{"formula": "Hf₃Zr₃AlSb₂", "sg": "P-62m, No. 189", "xc": "r2SCAN meta-GGA", "modulus of the zirconium nuclear quadrupole coupling e²Qq/h [MHz]": 34.7, "frequency of the uppermost Zr NQR line [MHz]": 10.1, "principal EFG component Vzz at the Al site [×10²¹ V/m²]": -2.14, "EFG asymmetry (Al)": 0.00, "modulus of the aluminum nuclear quadrupole coupling e²Qq/h [MHz]": 7.58, "frequency of the uppermost Al NQR line [MHz]": 2.27}
{"formula": "Y₆NiGe₂", "sg": "P-62m, No. 189", "xc": "r2SCAN meta-GGA", "modulus of the germanium nuclear quadrupole coupling e²Qq/h [MHz]": 9.97, "frequency of the uppermost Ge NQR line [MHz]": 1.66}
{"formula": "ScIrZn₂", "sg": "I4/mmm, No. 139", "xc": "r2SCAN meta-GGA", "modulus of the zinc nuclear quadrupole coupling e²Qq/h [MHz]": 14.4, "frequency of the uppermost Zn NQR line [MHz]": 4.33}
{"formula": "Gd₂MoO₆", "sg": "I4₁/acd, No. 142", "xc": "r2SCAN meta-GGA", "modulus of the molybdenum nuclear quadrupole coupling e²Qq/h [MHz]": 6.30, "frequency of the uppermost Mo NQR line [MHz]": 1.89}
{"formula": "SrIrCu₂", "sg": "R-3m, No. 166", "xc": "r2SCAN meta-GGA", "modulus of the copper nuclear quadrupole coupling e²Qq/h [MHz]": 19.9, "frequency of the uppermost Cu NQR line [MHz]": 9.95}
{"formula": "Mg2Ru5AlP2", "sg": "P4/mbm", "xc": "r2SCAN meta-GGA", "modulus of the aluminum nuclear quadrupole coupling e²Qq/h [MHz]": 3.97, "frequency of the uppermost Al NQR line [MHz]": 1.19, "principal EFG component Vzz at the P site [×10²¹ V/m²]": 1.54, "EFG asymmetry (P)": 0.41}
{"formula": "Sc₂Ni₆Al", "sg": "P-3m1, No. 164", "xc": "r2SCAN meta-GGA", "modulus of the nickel nuclear quadrupole coupling e²Qq/h [MHz]": 10.7, "frequency of the uppermost Ni NQR line [MHz]": 5.34, "principal EFG component Vzz at the Al site [×10²¹ V/m²]": -2.13, "EFG asymmetry (Al)": 0.00, "modulus of the aluminum nuclear quadrupole coupling e²Qq/h [MHz]": 7.56, "frequency of the uppermost Al NQR line [MHz]": 2.27}
{"formula": "SrCuF₄", "sg": "Cmc2₁, No. 36", "xc": "r²SCAN+U", "modulus of the copper nuclear quadrupole coupling e²Qq/h [MHz]": 124, "frequency of the uppermost Cu NQR line [MHz]": 69.9}
{"formula": "GdOF", "sg": "R-3m", "xc": "r2SCAN meta-GGA", "modulus of the oxygen nuclear quadrupole coupling e²Qq/h [MHz]": 0.307, "frequency of the uppermost O NQR line [MHz]": 0.092, "principal EFG component Vzz at the F site [×10²¹ V/m²]": 0.96, "EFG asymmetry (F)": 0.00}
{"formula": "C₁₀H₁₈MnN₂O₈", "sg": "P2₁/c, No. 14", "xc": "r²SCAN+rVV10", "modulus of the manganese nuclear quadrupole coupling e²Qq/h [MHz]": 17.9, "frequency of the uppermost Mn NQR line [MHz]": 5.21}
{"formula": "Li2CoAgH6", "sg": "P-3m1", "xc": "r2SCAN meta-GGA", "modulus of the cobalt nuclear quadrupole coupling e²Qq/h [MHz]": 39.7, "frequency of the uppermost Co NQR line [MHz]": 8.51, "principal EFG component Vzz at the Ag site [×10²¹ V/m²]": -20.4, "EFG asymmetry (Ag)": 0.00, "principal EFG component Vzz at the H site [×10²¹ V/m²]": 0.97, "EFG asymmetry (H)": 0.25}
{"formula": "Rb4CuHg3F12", "sg": "I4/mmm", "xc": "r²SCAN+U", "modulus of the copper nuclear quadrupole coupling e²Qq/h [MHz]": 122, "frequency of the uppermost Cu NQR line [MHz]": 60.9}
{"formula": "CsRbSiTe2S", "sg": "C2/m", "xc": "r²SCAN+rVV10", "modulus of the rubidium nuclear quadrupole coupling e²Qq/h [MHz]": 10.1, "frequency of the uppermost Rb NQR line [MHz]": 5.09, "principal EFG component Vzz at the Si site [×10²¹ V/m²]": -2.25, "EFG asymmetry (Si)": 0.95, "principal EFG component Vzz at the S site [×10²¹ V/m²]": -13.1, "EFG asymmetry (S)": 0.52}
{"formula": "BaNd₂NiO₅", "sg": "Immm, No. 71", "xc": "r²SCAN+U", "modulus of the nickel nuclear quadrupole coupling e²Qq/h [MHz]": 47.2, "frequency of the uppermost Ni NQR line [MHz]": 23.6}
{"formula": "Sc₃RhGa₃Ge₂", "sg": "P-62m, No. 189", "xc": "r2SCAN meta-GGA", "modulus of the germanium nuclear quadrupole coupling e²Qq/h [MHz]": 39.7, "frequency of the uppermost Ge NQR line [MHz]": 6.61}
{"formula": "Ba₆Ge₂ON", "sg": "P2₁/c, No. 14", "xc": "r²SCAN+rVV10", "modulus of the oxygen nuclear quadrupole coupling e²Qq/h [MHz]": 0.154, "frequency of the uppermost O NQR line [MHz]": 0.045, "principal EFG component Vzz at the N site [×10²¹ V/m²]": -0.23, "EFG asymmetry (N)": 0.54, "modulus of the nitrogen nuclear quadrupole coupling e²Qq/h [MHz]": 0.114, "frequency of the uppermost N NQR line [MHz]": 0.101}
{"formula": "BaAg₂ZnIn", "sg": "Imm2, No. 44", "xc": "r2SCAN meta-GGA", "modulus of the zinc nuclear quadrupole coupling e²Qq/h [MHz]": 9.52, "frequency of the uppermost Zn NQR line [MHz]": 2.85, "principal EFG component Vzz at the In site [×10²¹ V/m²]": -7.90, "EFG asymmetry (In)": 0.90, "modulus of the indium nuclear quadrupole coupling e²Qq/h [MHz]": 147, "frequency of the uppermost In NQR line [MHz]": 22.9}
{"formula": "NiTh₆Cl₁₅", "sg": "Im-3m, No. 229", "xc": "r²SCAN+rVV10", "modulus of the thorium nuclear quadrupole coupling e²Qq/h [MHz]": 1329, "frequency of the uppermost Th NQR line [MHz]": 398}
{"formula": "NbMnCoPt", "sg": "Pmmm, No. 47", "xc": "r2SCAN meta-GGA", "modulus of the manganese nuclear quadrupole coupling e²Qq/h [MHz]": 10.5, "frequency of the uppermost Mn NQR line [MHz]": 3.11}
{"formula": "BaHo2CoO5", "sg": "Pnma", "xc": "r²SCAN+U", "modulus of the cobalt nuclear quadrupole coupling e²Qq/h [MHz]": 99.2, "frequency of the uppermost Co NQR line [MHz]": 20.6}
{"formula": "Ni3Sn-type LaAl3", "sg": "P63/mmc", "xc": "r2SCAN meta-GGA", "modulus of the aluminum nuclear quadrupole coupling e²Qq/h [MHz]": 0.791, "frequency of the uppermost Al NQR line [MHz]": 0.229}
{"formula": "TiTaFeRu", "sg": "P4mm, No. 99", "xc": "r2SCAN meta-GGA", "modulus of the tantalum nuclear quadrupole coupling e²Qq/h [MHz]": 241, "frequency of the uppermost Ta NQR line [MHz]": 51.7, "principal EFG component Vzz at the Fe site [×10²¹ V/m²]": 1.10, "EFG asymmetry (Fe)": 0.00, "principal EFG component Vzz at the Ru site [×10²¹ V/m²]": 0.67, "EFG asymmetry (Ru)": 0.00}
{"formula": "BaCa3(CO3)4", "sg": "R32", "xc": "r2SCAN meta-GGA", "modulus of the calcium nuclear quadrupole coupling e²Qq/h [MHz]": 1.07, "frequency of the uppermost Ca NQR line [MHz]": 0.216}
{"formula": "Cs₂NbTe₃", "sg": "Cmcm, No. 63", "xc": "r²SCAN+rVV10", "modulus of the niobium nuclear quadrupole coupling e²Qq/h [MHz]": 85.7, "frequency of the uppermost Nb NQR line [MHz]": 14.3}
{"formula": "LuCr2Si2", "sg": "I4/mmm", "xc": "r2SCAN meta-GGA", "modulus of the chromium nuclear quadrupole coupling e²Qq/h [MHz]": 9.79, "frequency of the uppermost Cr NQR line [MHz]": 4.89, "principal EFG component Vzz at the Si site [×10²¹ V/m²]": 1.41, "EFG asymmetry (Si)": 0.00}
{"formula": "RbMnSb", "sg": "P4/nmm", "xc": "r²SCAN+rVV10", "modulus of the manganese nuclear quadrupole coupling e²Qq/h [MHz]": 13.1, "frequency of the uppermost Mn NQR line [MHz]": 3.93, "principal EFG component Vzz at the Sb site [×10²¹ V/m²]": -0.41, "EFG asymmetry (Sb)": 0.00, "modulus of the antimony nuclear quadrupole coupling e²Qq/h [MHz]": 5.39, "frequency of the uppermost Sb NQR line [MHz]": 1.62}
{"formula": "C₉H₁₀ClNO₂", "sg": "P-1, No. 2", "xc": "r²SCAN+rVV10", "modulus of the chlorine nuclear quadrupole coupling e²Qq/h [MHz]": 3.50, "frequency of the uppermost Cl NQR line [MHz]": 1.81}
{"formula": "Ti₂MoSn", "sg": "P4/mmm, No. 123", "xc": "r2SCAN meta-GGA", "modulus of the molybdenum nuclear quadrupole coupling e²Qq/h [MHz]": 3.21, "frequency of the uppermost Mo NQR line [MHz]": 0.964, "principal EFG component Vzz at the Sn site [×10²¹ V/m²]": 3.85, "EFG asymmetry (Sn)": 0.00}
{"formula": "KPuGeO₅", "sg": "C2/c, No. 15", "xc": "r²SCAN+U", "modulus of the germanium nuclear quadrupole coupling e²Qq/h [MHz]": 7.00, "frequency of the uppermost Ge NQR line [MHz]": 1.14}
{"formula": "Ca₂Ag₃TaO₆", "sg": "C2/m, No. 12", "xc": "r2SCAN meta-GGA", "modulus of the tantalum nuclear quadrupole coupling e²Qq/h [MHz]": 1143, "frequency of the uppermost Ta NQR line [MHz]": 245}
{"formula": "SrMnAuP", "sg": "P4/nmm", "xc": "r2SCAN meta-GGA", "modulus of the manganese nuclear quadrupole coupling e²Qq/h [MHz]": 15.7, "frequency of the uppermost Mn NQR line [MHz]": 4.70, "principal EFG component Vzz at the P site [×10²¹ V/m²]": -0.60, "EFG asymmetry (P)": 0.00}
{"formula": "C2HAg2ClN2S2", "sg": "P21/c", "xc": "r²SCAN+rVV10", "modulus of the chlorine nuclear quadrupole coupling e²Qq/h [MHz]": 5.20, "frequency of the uppermost Cl NQR line [MHz]": 2.63}